Compound & Space group & Theory & Result \\
\hline
MoTiLi2O4 & P-6m2 & GGA-PBEsol & cell volume (Z = 1) 71.07 Å³; volume per atom 8.884 Å³ \\
W3VS6Se2 & Imm2 & rev-vdW-DF2 & cell volume (24 atoms) 445.2 Å³ \\
hexagonal WC & P-6m2 & GGA-PBE & volume of the conventional unit cell (2 atoms) 21.04 Å³ \\
GeWO5 & P-1 & r²SCAN+rVV10 & unit cell volume 442.7 Å³; number of formula units Z 6 \\
Ca3PBrCl2 & P4/mmm & revTPSS & cell volume (7 atoms) 191.1 Å³; volume per atom 27.30 Å³ \\
AgYSSe & R-3m & GGA-PBEsol & unit-cell volume (hexagonal axes) 536.2 Å³; number of formula units Z 6; volume per atom 22.34 Å³ \\
Ti3Hf3CN5 & P2/m & PET-MAD-S 1.6 (machine-learned potential) & unit cell volume (Z = 1) 129.5 Å³ \\
MnReGe2 & R3 & r²SCAN & conventional cell volume (hexagonal axes, 48 atoms) 702.7 Å³ \\
ScPdCuNi3 & R3m & r²SCAN & volume of the conventional unit cell (hexagonal axes) 229.9 Å³; number of formula units Z 3 \\
GaIn4As2Sb3 & Imm2 & PET-OMat-S (machine-learned potential) & cell volume V (20 atoms) 648.4 Å³ \\
antiperovskite InY3C & - & PET-OMAD-S (machine-learned potential) & cell volume (Z = 1) 115.2 Å³ \\
LaTi2CoPd & I4mm & vdW-DF-cx & unit cell volume 187.1 Å³; number of atoms in the cell 10 \\
Fe2Co2B & Pmmn & r²SCAN & unit cell volume 401.2 Å³; number of formula units Z 8 \\
AuAg3Se2 & R32 & r²SCAN & volume of the unit cell (hexagonal axes) 401.4 Å³; number of atoms in the cell 18 \\
GdAu4Si2 & Cmmm & GGA-PBE & cell volume V 262.2 Å³; number of atoms in the cell 14 \\
cubic SnK2Cl6 & Fm-3m & BLYP & unit cell volume (Z = 4) 1138 Å³; volume per atom 31.61 Å³ \\
PbBa3O4 & Amm2 & r²SCAN & cell volume (Z = 2) 329.6 Å³; volume per atom 20.60 Å³ \\
K3Ca2F7 & I4/mmm & optB88-vdW & cell volume (Z = 2) 430.8 Å³ \\
Y6SbO12 & R-3 & SevenNet-l3i5 (machine-learned potential) & unit cell volume (hexagonal axes, Z = 3) 800.2 Å³ \\
Cd4SSe2Te & I-42m & DFT-LDA & unit cell volume 444.3 Å³; number of formula units Z 2 \\
Al5CuNd3 & P-62m & r²SCAN & unit cell volume (Z = 1) 203.2 Å³ \\
Zn3Cd2Se5 & R3m & r²SCAN+D3(BJ)-ATM & unit cell volume (hexagonal axes) 743.0 Å³; number of formula units Z 3 \\
K2Te3 & Cmc2_1 & r²SCAN+rVV10 & conventional cell volume 738.4 Å³; number of formula units Z 4 \\
In6P3BiSb2 & P3m1 & r²SCAN & unit cell volume 369.4 Å³; number of atoms in the cell 12; volume per atom 30.79 Å³ \\